Simulation summary

- HfTi2InC (P4/mmm): r²SCAN energy above hull 42 meV/atom, cohesive energy 5.76 eV/atom, states at Fermi level 0.52 per eV per atom, unenhanced Sommerfeld coefficient 6.10 mJ/(mol K²), density 8.19 g/cm³, formation energy with spin-orbit coupling -0.611 eV/atom
- Ti5Ge2Bi (I4/mcm): r²SCAN energy above hull 45 meV/atom, cohesive energy 4.72 eV/atom, states at Fermi level 0.96 per eV per atom, unenhanced Sommerfeld coefficient 18.16 mJ/(mol K²), density 7.11 g/cm³, formation energy with spin-orbit coupling -0.525 eV/atom
- TiIr3Al2 (P4/mmm): r²SCAN energy above hull 32 meV/atom, cohesive energy 6.57 eV/atom, states at Fermi level 0.31 per eV per atom, unenhanced Sommerfeld coefficient 4.44 mJ/(mol K²), density 13.48 g/cm³, formation energy with spin-orbit coupling -1.010 eV/atom
- SrPdCuSbAs (P4/nmm): r²SCAN energy above hull 45 meV/atom, cohesive energy 3.73 eV/atom, states at Fermi level 0.28 per eV per atom, unenhanced Sommerfeld coefficient 3.30 mJ/(mol K²), density 7.08 g/cm³, formation energy with spin-orbit coupling -0.692 eV/atom